Computed values

When InAlAs<sub>2</sub> (Pmc2<sub>1</sub>) is calculated with PBEsol, the unit-cell volume is 202.5 Å³ and the number of formula units Z is 2.

We ran r2SCAN on In<sub>2</sub>B<sub>2</sub>AsSb<sub>3</sub> (Pmm2) and found that its unit-cell volume (8 atoms) is 196.0 Å³.

We ran HSE12 on Ta<sub>4</sub>Pd<sub>5</sub>Au (Cmmm) and found that its unit-cell volume (Z = 2) is 320.8 Å³ and its volume per atom is 16.04 Å³.

We ran SOGGA on Sc<sub>2</sub>SeP (R-3m) and found that its unit-cell volume (hexagonal axes, 12 atoms) is 225.2 Å³.

We ran PET-OMat-S (machine-learned potential) on CuInGeS<sub>4</sub> (I-4) and found that its unit-cell volume (14 atoms) is 322.2 Å³.

We ran r2SCAN on Al<sub>2</sub>TaO<sub>5</sub> (P-1) and found that its unit-cell volume (Z = 8) is 691.8 Å³.

We ran PBEsol on TiGaCl<sub>6</sub> (R-3) and found that its unit-cell volume (hexagonal axes, Z = 3) is 516.5 Å³ and its volume per atom is 21.52 Å³.

We ran r2SCAN+rVV10 on Pr<sub>3</sub>Mg<sub>7</sub>In<sub>4</sub> (C2/m) and found that its unit-cell volume is 713.4 Å³ and its number of atoms in the cell is 28.

When LiZrNiIn (F-43m) is calculated with r2SCAN, the unit-cell volume is 251.7 Å³, the number of formula units Z is 4 and the volume per atom is 15.73 Å³.

When Hg<sub>2</sub>Ag<sub>3</sub> (C2/m) is calculated with LDA, the unit-cell volume is 178.5 Å³, the number of formula units Z is 2 and the volume per atom is 17.85 Å³.

We ran PET-MAD-S 1.6 (machine-learned potential) on SrNiSO<sub>2</sub> (Cmcm) and found that its unit-cell volume (20 atoms) is 300.4 Å³ and its volume per atom is 15.02 Å³.

We ran HSE06 on yttrium scandate (Pnma) and found that its unit-cell volume (20 atoms) is 244.0 Å³.

We ran r2SCAN on Cu<sub>11</sub>S<sub>9</sub> (R3m) and found that its unit-cell volume (hexagonal axes) is 978.0 Å³, its number of formula units Z is 3 and its volume per atom is 16.30 Å³.

We ran r2SCAN+U on GaVO<sub>3</sub> (Pnma) and found that its unit-cell volume is 198.8 Å³ and its number of atoms in the cell is 20.

When Ag<sub>4</sub>CuNiIn<sub>2</sub> (Pmm2) is calculated with PBE, the unit-cell volume is 137.4 Å³, the number of atoms in the cell is 8 and the volume per atom is 17.18 Å³.

When ordered Ba<sub>0.5</sub>Sr<sub>0.5</sub>Mg<sub>2</sub> (Imm2) is calculated with r2SCAN, the unit-cell volume (12 atoms) is 415.7 Å³ and the volume per atom is 34.64 Å³.

When Sc<sub>2</sub>GeO<sub>5</sub> (C2/c) is calculated with PBEsol, the unit-cell volume (96 atoms) is 1208 Å³.

When Ti2NbCd2N2 (R3m) is calculated with r2SCAN, the unit-cell volume (hexagonal axes, 21 atoms) is 292.9 Å³.

When RuVO4 (Cmmm) is calculated with PBE, the unit-cell volume (12 atoms) is 122.6 Å³ and the volume per atom is 10.22 Å³.

When Ba<sub>2</sub>AuIn<sub>3</sub> (Cm) is calculated with r2SCAN+SOC, the unit-cell volume (12 atoms) is 370.9 Å³ and the volume per atom is 30.91 Å³.

When Y6Se3S2 (R-3m) is calculated with r2SCAN+rVV10, the unit-cell volume (hexagonal axes) is 788.4 Å³ and the number of formula units Z is 3.

When Mg2ZnAsClI2 (Pm) is calculated with LDA, the unit-cell volume is 207.2 Å³ and the number of formula units Z is 1.

We ran PBEsol on RuPtCoAl<sub>3</sub> (P4mm) and found that its unit-cell volume (6 atoms) is 77.46 Å³ and its volume per atom is 12.91 Å³.

We ran r2SCAN on SrCd<sub>3</sub>O<sub>4</sub> (Pm-3m) and found that its unit-cell volume (Z = 1) is 112.1 Å³.

When Cs2CuNbSe4 (Fddd) is calculated with PBE+D3, the unit-cell volume is 2097 Å³ and the number of formula units Z is 8.

When GaAl<sub>3</sub>N<sub>3</sub>P (Amm2) is calculated with HISS, the unit-cell volume is 201.0 Å³, the number of atoms in the cell is 16 and the volume per atom is 12.56 Å³.

When NbRuGe (P-6m2) is calculated with WC, the unit-cell volume (3 atoms) is 45.52 Å³.

When gallium(III) phosphide is calculated with LAK, the unit-cell volume is 168.1 Å³, the number of atoms in the cell is 8 and the volume per atom is 21.01 Å³.

We ran LDA on VNbMo<sub>2</sub> (P2/m) and found that its unit-cell volume is 59.40 Å³, its number of atoms in the cell is 4 and its volume per atom is 14.85 Å³.

When MnFeZn4 (P4/mmm) is calculated with r2SCAN, the unit-cell volume (Z = 1) is 81.42 Å³.

When ZrPd<sub>2</sub>O<sub>6</sub> (P-31m) is calculated with vdW-DF, the unit-cell volume (Z = 1) is 107.7 Å³.

We ran GFN1-xTB (tight binding) on CuAu-ordered Ga2PAs (P-4m2) and found that its unit-cell volume (4 atoms) is 92.68 Å³.